Simulation summary

Na4UO5 in I4/m
functional: r²SCAN+rVV10
formation enthalpy: -2.55 eV per atom
lab value: formation enthalpy -2457 kJ/mol (298.15 K, solution calorimetry)

Sr₂RhPtIn₄ in Amm2
functional: r2SCAN
formation enthalpy: -0.70 eV per atom

Ti₁₅MoS₃₂ in R3̄m
functional: r²SCANh
formation enthalpy: -1.46 eV per atom

CuGaO₂ in I4̄m2
functional: r²SCAN+U
formation enthalpy: -1.48 eV per atom

La2Ni4CuGa3 in P-4m2
functional: r2SCAN
formation enthalpy: -0.46 eV per atom

YScInN₃ in Imm2
functional: LDA
remark: doubtful: it includes the strain energy of another functional's geometry
formation enthalpy: -1.41 eV per atom

FeTiRuO₆ in P3̄1c
functional: r²SCAN+U
formation enthalpy: -1.98 eV per atom

Y₁₁Mg₉Zn₄ in Cmmm
functional: r2SCAN
formation enthalpy: -0.19 eV per atom